Q: What does PET-OMat-S (machine-learned potential) give for BaLaCa2Pt (space group No. 123)?
A: The unit cell volume (5 atoms) is 196.0 Å³.